First-principles data

Q: What does r2SCAN + spin-orbit coupling give for rhombohedral AgBiSe2 in R-3m (remark: The undoped crystal's own electrons and holes change the coefficient by 10 μV/K or more up to 10¹⁸ per cm³ at 300 K, up to 10¹⁹ at 600 K and up to 10²⁰ at 900 K, and the second set's often at heavier doping and lower temperature too. Those values hang on the gap, and on giving electrons and holes the same relaxation time. r2SCAN usually makes a gap too narrow. HSE06 gives these bands a gap of 0.38 eV)?
A: The undoped Seebeck coefficient (a, 300 K) is 26 μV/K, the undoped Seebeck coefficient (a, 600 K) is 52 μV/K, the undoped Seebeck coefficient (a, 900 K) is 73 μV/K, the undoped Seebeck coefficient (c, 300 K) is 457 μV/K, the undoped Seebeck coefficient (c, 600 K) is 383 μV/K and the undoped Seebeck coefficient (c, 900 K) is 293 μV/K.

Q: What does r2SCAN + spin-orbit coupling give for SnCdSbAs in I212121, no. 24 (remark: The undoped crystal's own electrons and holes change the coefficient by 10 μV/K or more up to 10¹⁹ per cm³ at 300 K, up to 10¹⁹ at 600 K and up to 10²⁰ at 900 K, and the second set's often at heavier doping and lower temperature too. Those values, of which some even have their sign reversed, hang on the gap, and on giving electrons and holes the same relaxation time. r2SCAN usually makes a gap too narrow. HSE06 gives these bands a gap of 0.01 eV)?
A: The undoped Seebeck coefficient (c, 300 K) is -65 μV/K, the undoped Seebeck coefficient (c, 600 K) is -72 μV/K and the undoped Seebeck coefficient (c, 900 K) is -78 μV/K.

Task: estimate the r2SCAN + spin-orbit coupling result for AgCsCl3 in I4/mmm, no. 139 (remark: The undoped crystal's own electrons and holes change the coefficient by 10 μV/K or more up to 10²¹ per cm³ at 300 K, up to 10²¹ at 600 K and up to 10²¹ at 900 K, and the second set's often at heavier doping and lower temperature too. Those values, of which some even have their sign reversed, hang on the overlap, and on giving electrons and holes the same relaxation time. r2SCAN can close a real gap. HSE06 gives these bands no gap).
Answer: undoped Seebeck coefficient (300 K) -9 μV/K, undoped Seebeck coefficient (600 K) -15 μV/K and undoped Seebeck coefficient (900 K) -14 μV/K

Q: What does HSE06 + spin-orbit coupling give for In3ZnAsTe4 in P1, no. 1?
A: The undoped Seebeck coefficient (600 K) is -630 μV/K and the undoped Seebeck coefficient (900 K) is -393 μV/K.

Q: What does r2SCAN + spin-orbit coupling give for Ni4TiHf2Sb4 in I-42m, no. 121 (remark: The undoped crystal's own electrons and holes change the coefficient by 10 μV/K or more up to 10¹⁸ per cm³ at 600 K and up to 10¹⁹ at 900 K, and the second set's often at heavier doping and lower temperature too. Those values hang on the gap, and on giving electrons and holes the same relaxation time. HSE06 gives these bands a gap of 0.73 eV)?
A: The undoped Seebeck coefficient (a, 300 K) is 681 μV/K, the undoped Seebeck coefficient (a, 600 K) is 231 μV/K, the undoped Seebeck coefficient (a, 900 K) is 67 μV/K, the undoped Seebeck coefficient (c, 300 K) is -1274 μV/K, the undoped Seebeck coefficient (c, 600 K) is -558 μV/K and the undoped Seebeck coefficient (c, 900 K) is -304 μV/K.

Task: estimate the HSE06 + spin-orbit coupling result for YAuSn in P63mc.
Answer: undoped Seebeck coefficient (a, 300 K) -13 μV/K, undoped Seebeck coefficient (a, 600 K) -16 μV/K, undoped Seebeck coefficient (a, 900 K) -14 μV/K, undoped Seebeck coefficient (c, 300 K) -26 μV/K, undoped Seebeck coefficient (c, 600 K) -41 μV/K and undoped Seebeck coefficient (c, 900 K) -48 μV/K

Task: estimate the r2SCAN+U + spin-orbit coupling result for O1-nickel dioxide (remark: The undoped crystal's own electrons and holes change the coefficient by 10 μV/K or more up to 10¹⁸ per cm³ at 900 K, and the second set's often at heavier doping and lower temperature too. Those values hang on the gap, and on giving electrons and holes the same relaxation time. HSE06 gives these bands a gap of 2.48 eV).
Answer: undoped Seebeck coefficient (900 K) -404 μV/K

Task: estimate the HSE06 + spin-orbit coupling result for Sr2ZnAs2 in Cmc21.
Answer: undoped Seebeck coefficient (a, 600 K) -135 μV/K, undoped Seebeck coefficient (a, 900 K) -182 μV/K, undoped Seebeck coefficient (b, 600 K) -554 μV/K, undoped Seebeck coefficient (b, 900 K) -290 μV/K, undoped Seebeck coefficient (c, 600 K) -790 μV/K and undoped Seebeck coefficient (c, 900 K) -503 μV/K

Task: estimate the r2SCAN + spin-orbit coupling result for In3CuSb2Te2 in P-4m2, no. 115 (remark: The undoped crystal's own electrons and holes change the coefficient by 10 μV/K or more up to 10¹⁹ per cm³ at 300 K, up to 10¹⁹ at 600 K and up to 10²⁰ at 900 K, and the second set's often at heavier doping and lower temperature too. Those values, of which some even have their sign reversed, hang on the gap, and on giving electrons and holes the same relaxation time. r2SCAN usually makes a gap too narrow).
Answer: undoped Seebeck coefficient (300 K) -66 μV/K, undoped Seebeck coefficient (600 K) -81 μV/K and undoped Seebeck coefficient (900 K) -109 μV/K

Q: What does HSE06 + spin-orbit coupling give for GeSb4S7 in P21/m, no. 11?
A: The undoped Seebeck coefficient (best conducting, 900 K) is -608 μV/K and the undoped Seebeck coefficient (second, 900 K) is 80 μV/K.

Task: estimate the r2SCAN + spin-orbit coupling result for GaCuSeS in Cc, no. 9 (remark: The undoped crystal's own electrons and holes change the coefficient by 10 μV/K or more up to 10¹⁸ per cm³ at 900 K, and the second set's often at heavier doping and lower temperature too. Those values hang on the gap, and on giving electrons and holes the same relaxation time. r2SCAN usually makes a gap too narrow. HSE06 gives these bands a gap of 1.72 eV).
Answer: undoped Seebeck coefficient (600 K) -522 μV/K and undoped Seebeck coefficient (900 K) -354 μV/K

Q: What does r2SCAN + spin-orbit coupling give for V2MoO8 in C2/m (remark: The undoped crystal's own electrons and holes change the coefficient by 10 μV/K or more up to 10²⁰ per cm³ at 300 K, up to 10²¹ at 600 K and up to 10²¹ at 900 K, and the second set's often at heavier doping and lower temperature too. Those values, of which some even have their sign reversed, hang on the gap, and on giving electrons and holes the same relaxation time. r2SCAN usually makes a gap too narrow)?
A: The undoped Seebeck coefficient (third, 300 K) is 502 μV/K, the undoped Seebeck coefficient (third, 600 K) is 473 μV/K and the undoped Seebeck coefficient (third, 900 K) is 449 μV/K.